Simulation summary

pyrochlore Dy2Tc2O7
functional: r2SCAN
K_0: 207 GPa

iron chromium telluride (FeCr2Te4) (space group C2/m)
functional: r2SCAN
G: 28.5 GPa
elastic modulus (E): 71.3 GPa
Poisson coefficient: 0.25
crystal density: 6.50 g/cc
bulk modulus −V(∂P/∂V): 46.6 GPa
universal anisotropy factor A_U: 0.72